{"compound": "Ga2 S2 Se2 Zn1", "space_group": "P4̄2m", "method": "r²SCAN", "cell volume V (Z = 2) [Å³]": 312.6}
{"compound": "Na8GeO3N2", "space_group": "P1", "method": "r²SCAN", "unit-cell volume [Å³]": 210.7, "number of atoms in the cell": 14}
{"compound": "Ca1 Cu2 P2", "space_group": "I4/mmm", "method": "r²SCAN+rVV10", "cell volume V (Z = 2) [Å³]": 153.6}
{"compound": "tetragonal AgInS₂", "method": "HSE", "volume of the conventional unit cell (Z = 4) [Å³]": 396.8}